Computed values

BaZnO2 [P3121, #152], uniaxially strained by -3.6% along [0001] / DFT-r2SCAN / mean transverse strain: 1.182 %